O5 Sc4 [#87] by r2SCAN => density of electronic states at ε$_{F}$ 0.33 per eV per atom
NbW3Be8 [P3m1] by r2SCAN => density of electronic states at ε$_{F}$ 0.27 per eV per atom
C1 Sb1 Y2 [#166] by r2SCAN => density of electronic states at ε$_{F}$ 0.26 per eV per atom
Zr5As3S [P63/mcm] by r2SCAN => density of electronic states at ε$_{F}$ 0.49 per eV per atom
N1 Pt2 Sr6 [#14] by r2SCAN => density of electronic states at ε$_{F}$ 0.48 per eV per atom
Ca3 Ga4 Si2 [#12] by r2SCAN => density of electronic states at ε$_{F}$ 0.34 per eV per atom
N5 Ti6 [#12] by r2SCAN => density of electronic states at ε$_{F}$ 0.45 per eV per atom
CeNiSn [P63/mmc] by r2SCAN => density of electronic states at ε$_{F}$ 1.12 per eV per atom